hexagonal vanadium diboride by SOGGA11 → unit cell volume (3 atoms) 24.68 Å³
Sr2Fe2OS2Cl2 (space group I4/mmm, No. 139) by DFT-HSE06 → volume of the unit cell 353.2 Å³, number of formula units Z 2, volume per atom 19.62 Å³
beta-indium sesquiselenide (space group R-3m, No. 166) by r²SCAN+rVV10 → volume of the unit cell (hexagonal axes) 413.0 Å³, number of formula units Z 3
K2PtAg3 (space group R-3m, No. 166) by DFT-r2SCAN → unit cell volume (hexagonal axes) 399.8 Å³, number of formula units Z 3, volume per atom 22.21 Å³
MnRh2Si (space group I4/mmm, No. 139) by PET-OMat-S (machine-learned potential) → cell volume (8 atoms) 106.6 Å³, volume per atom 13.32 Å³
MnPt5Ni6 (space group P4/mmm, No. 123) by PET-OMat-S (machine-learned potential) → unit-cell volume 157.5 Å³, number of atoms in the cell 12
tetragonal CoFe by PET-OMat-S (machine-learned potential) → unit-cell volume (2 atoms) 20.36 Å³
CoMgIn3 (space group Pm-3m, No. 221) by DFT-HSE06 → volume of the conventional unit cell (Z = 1) 118.8 Å³, volume per atom 23.76 Å³
Li2PdH3 (space group Immm, No. 71) by DFT-r2SCAN → unit cell volume 109.6 Å³, number of atoms in the cell 12
γ-gallium monoselenide by DFT (LDA) → conventional cell volume (hexagonal axes, 12 atoms) 284.1 Å³
W2MoS6 (space group Cm) by PBE+D3(BJ) → cell volume V (Z = 2) 312.0 Å³, volume per atom 17.33 Å³
Mg3Ta2NbPt6 (space group Cmmm, No. 65) by DFT-r2SCAN → unit-cell volume (24 atoms) 379.9 Å³, volume per atom 15.83 Å³
ScCu2P2 (space group P-3m1, No. 164) by DFT-r2SCAN → volume of the conventional unit cell 77.00 Å³, number of formula units Z 1
(SeS7)2(I2) (space group P-1, No. 2) by r²SCAN+D4 → conventional cell volume 543.1 Å³, number of formula units Z 1, volume per atom 30.17 Å³
MgRh2Al (space group P4/mmm, No. 123) by DFT-r2SCAN → unit cell volume 55.64 Å³, number of formula units Z 1, volume per atom 13.91 Å³
V2Co3Zn (space group P4/mmm, No. 123) by DFT-r2SCAN → unit-cell volume (Z = 1) 70.98 Å³, volume per atom 11.83 Å³
Ti2FeNi9 (space group P4/mmm, No. 123) by DFT-PBEsol → unit cell volume (Z = 1) 132.7 Å³
AlInPAs (space group I212121, No. 24) by SevenNet-l3i5 (machine-learned potential) → unit cell volume 399.6 Å³, number of formula units Z 4, volume per atom 24.97 Å³
Rb3SbTe4 (space group I-43m) by r²SCAN+rVV10 → volume of the unit cell (Z = 2) 660.2 Å³, volume per atom 41.26 Å³
Ce2N2Te (space group I4/mmm, No. 139) by r²SCAN+rVV10 → unit-cell volume 201.3 Å³, number of atoms in the cell 10
Sn2ZrSe3Te3 (space group P3m1, No. 156) by optB88-vdW → unit-cell volume 265.7 Å³, number of atoms in the cell 9
Rh2Cd2B (space group Cmcm, No. 63) by DFT-r2SCAN → unit cell volume 866.4 Å³, number of atoms in the cell 60, volume per atom 14.44 Å³
InSnI3 (space group R-3, No. 148) by r²SCAN+rVV10 → volume of the conventional unit cell (hexagonal axes, 30 atoms) 1302 Å³
Ba2Pd2Se3S (space group Pm, No. 6) by DFT-r2SCAN → unit cell volume (8 atoms) 224.1 Å³